Simulation summary

Q: What does r²SCAN give for cubic Laves phase NpIr2?
A: The volume of the conventional unit cell is 433.7 Å³, the number of formula units Z is 8 and the volume per atom is 18.07 Å³.